Calculated properties

non-crystalline zirconium lanthanum oxynitride (Zr₀.₉₅La₀.₀₅O₁.₄₃₆N₀.₃₅₉) by r2SCAN+rVV10 (remark: a learned potential made the glass) -> phonon entropy Sph (T = 300 K) 2.31 k_B per atom, zero-point energy 67.4 meV atom⁻¹